{"compound": "Sr2Mg3Bi4", "space_group": "Cmce, No. 64", "method": "r²SCAN+rVV10", "unit cell volume (36 atoms) [Å³]": 1058, "volume per atom [Å³]": 29.39}
{"compound": "Cd3ZnTe2Se2", "space_group": "Cmm2, No. 35", "method": "PET-OMAD-S (machine-learned potential)", "unit cell volume [Å³]": 472.3, "number of atoms in the cell": 16, "volume per atom [Å³]": 29.52}
{"compound": "W6MoCr", "space_group": "Cmmm, No. 65", "method": "r²SCAN", "unit cell volume [Å³]": 246.2, "number of formula units Z": 2}
{"compound": "PbAc2Si2S8", "space_group": "Cc, No. 9", "method": "r²SCAN+rVV10", "unit cell volume (Z = 4) [Å³]": 1346}
{"compound": "K3Np2VSe6", "space_group": "C2/m", "method": "r²SCAN+rVV10", "unit cell volume (24 atoms) [Å³]": 669.1}
{"compound": "Pb2SnZn2Se5", "space_group": "I4mm", "method": "PBEsol", "unit cell volume [Å³]": 490.0, "number of atoms in the cell": 20}
{"compound": "Ti3SBr7", "space_group": "P3m1", "method": "r²SCAN+U+rVV10", "unit cell volume (11 atoms) [Å³]": 293.0}
{"compound": "Cd3HgS2Se2", "space_group": "R3m, No. 160", "method": "r²SCAN", "unit cell volume (hexagonal axes) [Å³]": 653.8, "number of atoms in the cell": 24}
{"compound": "Hf6GaSi", "space_group": "P-6m2", "method": "PBEsol", "unit cell volume (Z = 1) [Å³]": 153.5}
{"compound": "BaPdIn2Sn", "space_group": "I4mm", "method": "r²SCAN", "unit cell volume [Å³]": 271.2, "number of formula units Z": 2}
{"compound": "Ti2Co5NiAl4", "space_group": "I4/mmm", "method": "PET-OMat-S (machine-learned potential)", "unit cell volume (Z = 2) [Å³]": 294.6, "volume per atom [Å³]": 12.28}
{"compound": "NaSrScF6", "space_group": "P312, No. 149", "method": "HSE06", "unit cell volume [Å³]": 141.4, "number of atoms in the cell": 9}
{"compound": "ReSSe", "space_group": "P3m1, No. 156", "method": "PBE+D3(BJ)", "unit cell volume (12 atoms) [Å³]": 213.8}
{"compound": "Ir4Ni", "space_group": "R-3m, No. 166", "method": "r²SCAN", "unit cell volume (hexagonal axes) [Å³]": 203.6, "number of formula units Z": 3}
{"compound": "ScSeO", "space_group": "Cmce", "method": "HISS", "unit cell volume [Å³]": 368.2, "number of formula units Z": 8, "volume per atom [Å³]": 15.34}
{"compound": "La3Y2GaO9", "space_group": "P3m1, No. 156", "method": "HSE06", "unit cell volume (Z = 1) [Å³]": 214.4}